## Rb2TiSe3 [P-1]
r2SCAN+rVV10 shifted to the HSE06 gap results
calculated onset above band gap: 0.13 eV
onset of direct absorption at 10 per μm: 3.00 eV
direct absorption at 589 nm: 0.00 per μm
efficiency of an ideal solar cell 0.5 μm thick by direct absorption: 16.6 %

## YCuTeS [R3̄m]
r2SCAN shifted to the HSE06 gap results
calculated onset above band gap: 0.42 eV
onset of direct absorption at 10 per μm: 2.58 eV
direct absorption at 589 nm: 0.00 per μm
efficiency of an ideal solar cell 0.5 μm thick by direct absorption: 13.0 %

## RuBi₄I₂ [I4/m]
r2SCAN shifted to the HSE06 gap + spin-orbit coupling results
calculated onset above band gap: 0.08 eV
onset of direct absorption at 10 per μm: 1.42 eV
direct absorption at 589 nm: 26 per μm
efficiency of an ideal solar cell 0.5 μm thick by direct absorption: 29.5 %

## Cu₂ZnSiTe₂S₂ [C2]
r2SCAN shifted to the HSE06 gap results
calculated onset above band gap: 0.10 eV
onset of direct absorption at 10 per μm: 2.66 eV
direct absorption at 589 nm: 2.6 per μm
efficiency of an ideal solar cell 0.5 μm thick by direct absorption: 23.6 %

## K₂Fe₂Cl₇ [C2/m]
r2SCAN+U+rVV10 shifted to the HSE06 gap results
calculated onset above band gap: 0.02 eV
onset of direct absorption at 10 per μm: 1.29 eV
direct absorption at 589 nm: 0.00 per μm

## Y₆NiBr₁₀ [P1̄]
r2SCAN+rVV10 shifted to the HSE06 gap results
calculated onset above band gap: 0.12 eV
onset of direct absorption at 10 per μm: 1.20 eV
direct absorption at 589 nm: 9.9 per μm
efficiency of an ideal solar cell 0.5 μm thick by direct absorption: 25.7 %

## V₄S₉Br₄ [P4/nmm]
r2SCAN+rVV10 shifted to the HSE06 gap results
calculated onset above band gap: 0.12 eV
onset of direct absorption at 10 per μm: 1.98 eV
efficiency of an ideal solar cell 0.5 μm thick by direct absorption: 25.0 %

## K₂CuMnCl₆ [I4/mmm]
r2SCAN+U shifted to the HSE06 gap results
calculated onset above band gap: 0.28 eV
onset of direct absorption at 10 per μm: 1.68 eV
direct absorption at 589 nm: 30 per μm
efficiency of an ideal solar cell 0.5 μm thick by direct absorption: 23.7 %

## Ni₂Co₃Te₃O₁₆ [Cm]
r2SCAN+U shifted to the HSE06 gap results
calculated onset above band gap: 0.29 eV
onset of direct absorption at 10 per μm: 2.17 eV
direct absorption at 589 nm: 7.9 per μm
efficiency of an ideal solar cell 0.5 μm thick by direct absorption: 23.6 %

## SrEuGeSe₄ [Ama2]
r2SCAN+rVV10 shifted to the HSE06 gap results
calculated onset above band gap: 0.02 eV
onset of direct absorption at 10 per μm: 2.50 eV
direct absorption at 589 nm: 4.2 per μm
efficiency of an ideal solar cell 0.5 μm thick by direct absorption: 22.5 %

## KNa₂PtO₂ [Pnnm]
r2SCAN shifted to the HSE06 gap results
calculated onset above band gap: 0.04 eV
onset of direct absorption at 10 per μm: 3.97 eV
direct absorption at 589 nm: 1.5 per μm
efficiency of an ideal solar cell 0.5 μm thick by direct absorption: 14.9 %

## C₆H₁₀Br₂Cl₂CuN₈ [P2₁/c]
r2SCAN+rVV10 shifted to the HSE06 gap results
calculated onset above band gap: 0.36 eV
onset of direct absorption at 10 per μm: 2.84 eV
direct absorption at 589 nm: 0.00 per μm
efficiency of an ideal solar cell 0.5 μm thick by direct absorption: 5.4 %

## Na2Tb2ZrSe6 [C2/m]
r2SCAN+rVV10 shifted to the HSE06 gap results
remark: 4f levels left out
calculated onset above band gap: 0.72 eV
onset of direct absorption at 10 per μm: 2.86 eV
direct absorption at 589 nm: 0.00 per μm
efficiency of an ideal solar cell 0.5 μm thick by direct absorption: 5.8 %

## C₁₅H₁₄F₂N₂Si [P1̄]
r2SCAN+rVV10 shifted to the HSE06 gap results
calculated onset above band gap: 0.04 eV
onset of direct absorption at 10 per μm: 2.89 eV
direct absorption at 589 nm: 0.00 per μm
efficiency of an ideal solar cell 0.5 μm thick by direct absorption: 9.0 %

## Li₂YbGeOS₃ [Cm]
r2SCAN shifted to the HSE06 gap results
calculated onset above band gap: 0.07 eV
onset of direct absorption at 10 per μm: 2.65 eV
direct absorption at 589 nm: 0.00 per μm
efficiency of an ideal solar cell 0.5 μm thick by direct absorption: 12.2 %

## Na2PuSe2S [C2/m]
r2SCAN shifted to the HSE06 gap results
calculated onset above band gap: 0.22 eV
onset of direct absorption at 10 per μm: 1.78 eV
direct absorption at 589 nm: 20 per μm
efficiency of an ideal solar cell 0.5 μm thick by direct absorption: 26.3 %